## Y2ScP2 (space group P4/mbm)
r2SCAN meta-GGA results
states at the Fermi level: 0.77 per eV per atom

## SrTeSe2 (space group Pmn21, no. 31)
r2SCAN+rVV10 results
mean electron effective mass: 0.53 m_e

## Nb2Mo3Al (space group R-3m)
r2SCAN meta-GGA results
resistivity from phonons at 300 K (in the basal plane): 16.64 μΩ cm
resistivity from phonons at 300 K (along c): 19.06 μΩ cm
electron-phonon coupling constant λ: 0.278
electrons' mean free path at 300 K: 8.498 nm

## P4O9 (space group R-3c)
r2SCAN+rVV10 results
hole mass (in the ab plane): 4.8 m_e
hole mass (along c): 2.6 m_e

## AgZn2O(BO3) (space group P21/c, no. 14)
r2SCAN meta-GGA results
bulk modulus: 86 GPa

## RbCu2I3 (space group Cmcm)
r2SCAN+rVV10 results
formation energy: -0.69 eV/atom

## ScNi4Au (space group F-43m, no. 216), Zn-on-Ni substitution (Zn_Ni), dopant: Zn, 3.12%
r2SCAN meta-GGA results
lattice constant a: 6.765 Å
mean distance from the doped site to its 6 nearest neighbours: 2.416 Å
change in volume per atom: 0.447 %

## CaHfPb2O6 (space group P4mm, no. 99)
GGA-PBEsol results
lowest optical phonon at the zone centre (negative if imaginary): -80.32 cm⁻¹

## cubic PbSe(110)/orthorhombic FeP2(010) heterointerface, lattice match 2
r2SCAN+rVV10 with HSE06 band edges results
valence offset (film less substrate): 0.738 eV
conduction offset (film less substrate): -0.565 eV

## Ag2MgHgCl6 (space group R3, no. 146)
r2SCAN meta-GGA results
computed least direct gap: 1.73 eV
computed band gap with spin-orbit coupling: 1.66 eV

## BaBr2·2H2O (space group C2/c, no. 15)
GW (G0W0@r2SCAN) results
computed least direct gap: 7.22 eV
quasiparticle weight at valence top: 0.81
quasiparticle weight at conduction bottom: 0.86
computed band gap with spin-orbit coupling: 7.08 eV
computed least direct gap with spin-orbit coupling: 7.08 eV

## Cs(C2HO4)(C2H2O4)·2H2O (space group P-1, no. 2), (100) face, top layer H (out of CsH2), then HO, from the bulk band edges
HSE06 hybrid DFT results
surface electron affinity: 2.31 eV

## cubic ScS(100) on cubic ScAs(100)
r2SCAN+rVV10 results
work of separation: 0.772 J/m²
shortest distance across: 2.86 Å
contact potential: -1.50 eV

## MgCdZn3Te5 (space group Cm), (010) surface, 4.4 Å film
HSE06 hybrid DFT results
surface ionization energy: 6.01 eV

## MgSb4O8 (space group P-1, no. 2)
r2SCAN meta-GGA results
computed band gap: 1.98 eV

## Al11O15N (space group P1, no. 1), hole transport
HSE06 + spin-orbit coupling results
highest power factor over relaxation time (300 K): 12 ×10¹⁰ W/(m K² s)
highest power factor over relaxation time (600 K): 13 ×10¹⁰ W/(m K² s)
highest power factor over relaxation time (900 K): 14 ×10¹⁰ W/(m K² s)